DFT results

We ran r²SCAN on VCo₄Be₃ (P4/mmm) and found that its net magnetisation per formula unit is 0.00 Bohr magnetons.
We ran MGGAC on cubic MnZrF₆ (remark: other calculations of this phase find no net moment) and found that its net magnetisation per formula unit is 5.00 Bohr magnetons.